Simulation summary

LiMgCd (No. 63) by r²SCAN -> total spin moment 0.00 μB per formula unit
Y2MnCo2 (Immm) by DFT-LDA (remark: other calculations of this phase find no net moment) -> net moment per formula unit 2.44 μB
CoNiCu₄ (No. 10) by r²SCAN (remark: another spin order may be lower) -> net moment per formula unit 2.28 μB
Th₂C₂Br (No. 12) by GGA-PBE -> net moment per formula unit 0.00 μB